CoRuP in P4/nmm
functional: r2SCAN meta-GGA
shortest Co–P distance: 2.23 Å
shortest Ru–P distance: 2.25 Å

Ba4In2Te2Se5 in No. 127, Zn_In
functional: r2SCAN+rVV10, against HSE06's band edges
acceptor charge transition level referenced to the VBM: 0.36 eV
ionization energy of the deepest defect level, measured from the nearer band edge: 0.36 eV

KGa2F7 in Cmmm
functional: r2SCAN meta-GGA
remark: doubtful
directionally averaged hole effective mass (harmonic mean): 4.009 m_e

YbMg2Cu9 in No. 194
functional: r2SCAN meta-GGA
reflectivity at 450 nm: 62 %
reflectivity at 550 nm: 70 %
reflectivity at 633 nm: 79 %
reflectivity at 650 nm: 80 %

Ba2ScNpO6 in Fm-3m, 237Np Mössbauer spectrum
functional: r2SCAN meta-GGA
Np Mössbauer isomer shift with respect to NpAl2: -40 mm/s

La4Zn3Si in No. 123
functional: r2SCAN meta-GGA
unscreened Drude plasma energy: 2.69 eV
lowest of the three principal unscreened plasma energies: 2.40 eV
energy of the lowest plasmon mode: 11.93 eV
negative of the ratio of the real to the imaginary part of the permittivity at 633 nm: 0.15
αs (opaque sample): 39 %
visible transmittance T_vis at a film thickness of 10 nm: 22 %

Nb4Mn6AuGa in No. 164
functional: r2SCAN meta-GGA
density: 8.73 g cm⁻³
decomposition energy (negative if stable): 85 meV/atom
cohesive energy: 4.40 eV per atom
DOS at the Fermi level: 0.86 per eV per atom

BaSr2MgSi2O8 in No. 164, at 600 K
functional: r2SCAN meta-GGA
phonon frequency at which cumulative κ_lat reaches 50% of the total: 125 1/cm
phonon frequency at which cumulative κ_lat reaches 90% of the total: 409 1/cm

P21/m MoTe2(001) on P63/mmc K3Sb(10-10), fit 2
functional: r2SCAN+rVV10 with HSE06 band edges
remark: this method failed a lab check: a barrier's change between two metals on one substrate
Schottky barrier Φn: 0.575 eV
Schottky barrier Φp: 0.294 eV

half-Heusler MgCuSb
functional: r2SCAN with spin–orbit coupling
remark: The undoped crystal's own electrons and holes change the coefficient by 10 μV/K or more up to 10²¹ per cm³ at 300 K, up to 10²¹ at 600 K and up to 10²¹ at 900 K, and the second set's often at heavier doping and lower temperature too. Those values hang on the overlap, and on giving electrons and holes the same relaxation time. r2SCAN can close a real gap. HSE06 gives these bands no gap
undoped electrical conductivity over relaxation time at 300 K: 90 ×10¹⁸ per Ω m s
undoped electrical conductivity over relaxation time at 600 K: 93 ×10¹⁸ per Ω m s
undoped electrical conductivity over relaxation time at 900 K: 97 ×10¹⁸ per Ω m s

K2FeO3 in No. 15
functional: r2SCAN+U
Vzz(K): 2.39 ×10²¹ V/m²
(Vxx − Vyy)/Vzz at the K site: 0.63
magnitude of the K quadrupole coupling constant: 3.48 MHz
maximum potassium nuclear quadrupole resonance (NQR) frequency: 1.85 MHz
Vzz(Fe): -4.66 ×10²¹ V/m²
(Vxx − Vyy)/Vzz at the Fe site: 0.74

NiCu4 in No. 87
functional: DFT (PBEsol)
lowest ω_opt(Γ) (< 0 if imaginary): 171.2 1/cm

H2SeCl in No. 1
functional: rVV10
lowest ω_opt(Γ) (< 0 if imaginary): 35.14 1/cm

Mn2Fe3Ga3 in No. 8, double counting: fixed, bands: pbesol, kelvin: 600
functional: PBEsol+DMFT at 600 K with a fixed double counting
proportion of states on the magnetic ions at the poorer edge of the DMFT band gap, defined as 0 if the gap is absent or set by a broad band: 0.00 %
average long-lived magnetic moment of the Mn atoms from DMFT: 3.04 μ_B

CaIr2Al10 in No. 63
functional: r2SCAN meta-GGA
mean Bader charge on calcium atoms: 1.32 e
mean Bader charge on iridium atoms: -5.72 e
mean Bader charge on aluminum atoms: 1.01 e

Bi2AsSe in P2/c
functional: r2SCAN+rVV10
DOS at EF with SOC: 0.37 per eV per atom